DFT results

## cotunnite-type Cl2Sn (Pnma)
optB86b-vdW results
calculated band gap: 3.08 eV
measured: band gap = 3.9 eV